r2SCAN meta-GGA run on Sr6PdAu2N (P21/c, no. 14) finished: mean Bader atomic volume of strontium = 23.0 Å^3, mean Bader atomic volume of palladium = 44.9 Å^3, mean Bader atomic volume of gold = 50.7 Å^3, mean Bader atomic volume of nitrogen = 23.2 Å^3
r2SCAN meta-GGA run on Fe2RhPt5 (Pbam) finished: mean Bader atomic volume of iron = 9.6 Å^3, mean Bader atomic volume of rhodium = 14.3 Å^3, mean Bader atomic volume of platinum = 16.5 Å^3
r2SCAN meta-GGA run on NaCdVO4 (Cmcm, no. 63) finished: mean Bader atomic volume of sodium = 8.0 Å^3, mean Bader atomic volume of cadmium = 16.6 Å^3, mean Bader atomic volume of vanadium = 7.3 Å^3, mean Bader atomic volume of oxygen = 15.8 Å^3
r2SCAN+rVV10 run on MgSO3·6H2O (R3) finished: mean Bader atomic volume of magnesium = 4.7 Å^3, mean Bader atomic volume of hydrogen = 1.7 Å^3, mean Bader atomic volume of sulfur = 15.2 Å^3, mean Bader atomic volume of oxygen = 17.5 Å^3
r2SCAN+rVV10 run on BaAu2SiS4 (I222, no. 23) finished: mean Bader atomic volume of barium = 27.6 Å^3, mean Bader atomic volume of gold = 25.5 Å^3, mean Bader atomic volume of silicon = 5.9 Å^3, mean Bader atomic volume of sulfur = 26.8 Å^3
r2SCAN+rVV10 run on TlNiS (P21/c, no. 14) finished: mean Bader atomic volume of thallium = 27.2 Å^3, mean Bader atomic volume of nickel = 12.7 Å^3, mean Bader atomic volume of sulfur = 21.8 Å^3
r2SCAN meta-GGA run on YSc2Rh3 (P4/mmm, no. 123) finished: mean Bader atomic volume of yttrium = 14.2 Å^3, mean Bader atomic volume of scandium = 10.2 Å^3, mean Bader atomic volume of rhodium = 23.7 Å^3
r2SCAN+U run on Rb3Co2PaO6 (C2/m) finished: mean Bader atomic volume of rubidium = 20.8 Å^3, mean Bader atomic volume of cobalt = 10.3 Å^3, mean Bader atomic volume of protactinium = 15.7 Å^3, mean Bader atomic volume of oxygen = 13.9 Å^3
r2SCAN meta-GGA run on NaRaSc(BO3)2 (R-3) finished: mean Bader atomic volume of sodium = 9.4 Å^3, mean Bader atomic volume of radium = 27.4 Å^3, mean Bader atomic volume of scandium = 8.3 Å^3, mean Bader atomic volume of boron = 1.6 Å^3, mean Bader atomic volume of oxygen = 16.0 Å^3
r2SCAN meta-GGA run on KBaIrH6 (F-43m, no. 216) finished: mean Bader atomic volume of potassium = 20.0 Å^3, mean Bader atomic volume of barium = 27.5 Å^3, mean Bader atomic volume of iridium = 19.6 Å^3, mean Bader atomic volume of hydrogen = 10.2 Å^3
r2SCAN+U run on Cs3Zn2CoF9 (R-3m, no. 166) finished: mean Bader atomic volume of cesium = 31.5 Å^3, mean Bader atomic volume of zinc = 8.8 Å^3, mean Bader atomic volume of cobalt = 9.1 Å^3, mean Bader atomic volume of fluorine = 14.1 Å^3
r2SCAN meta-GGA run on BaSF (C2/m, no. 12) finished: mean Bader atomic volume of barium = 24.7 Å^3, mean Bader atomic volume of sulfur = 29.1 Å^3, mean Bader atomic volume of fluorine = 14.6 Å^3
r2SCAN meta-GGA run on Fe2Co5 (C2/m, no. 12) finished: mean Bader atomic volume of iron = 10.7 Å^3, mean Bader atomic volume of cobalt = 11.4 Å^3
r2SCAN+rVV10 run on SnF3 (P-1, no. 2) finished: mean Bader atomic volume of tin = 15.5 Å^3, mean Bader atomic volume of fluorine = 14.3 Å^3
r2SCAN meta-GGA run on Nd2SiO4Se (Pbcm, no. 57) finished: mean Bader atomic volume of neodymium = 16.9 Å^3, mean Bader atomic volume of silicon = 2.8 Å^3, mean Bader atomic volume of oxygen = 13.7 Å^3, mean Bader atomic volume of selenium = 32.2 Å^3
r2SCAN meta-GGA run on Sr2MgAg7 (P-4m2, no. 115) finished: mean Bader atomic volume of strontium = 20.4 Å^3, mean Bader atomic volume of magnesium = 8.5 Å^3, mean Bader atomic volume of silver = 26.4 Å^3